Computed values

We ran r²SCAN+U+rVV10 on tetragonal Tl3CoCl5 (space group I4/mcm) and found that its unit-cell volume (Z = 4) is 980.3 Å³.
When HfTa3 (space group Fm-3m) is calculated with AM05, the unit-cell volume is 294.6 Å³ and the number of formula units Z is 4.
We ran DFT (r2SCAN) on tetragonal VP (space group I4_1md) and found that its unit-cell volume (Z = 4) is 105.4 Å³.
When rhombohedral K2BrCl (space group R-3m) is calculated with DFT (r2SCAN), the unit-cell volume (hexagonal axes) is 402.5 Å³ and the number of formula units Z is 3.